Computed values

Calculations on SnCe [#221] with MACE-MPA-0 (machine-learned potential) yield a unit cell volume (Z = 1) of 58.19 Å³. With Stillinger-Weber (force field), we obtain for CdZn3S2Se2 [P3m1] a unit cell volume (8 atoms) of 178.9 Å³. With LDA, we obtain for PbMoY [#129] a unit cell volume (6 atoms) of 131.1 Å³. With r2SCAN+U, we obtain for MoInMgF6 [#163] a unit cell volume (18 atoms) of 304.0 Å³.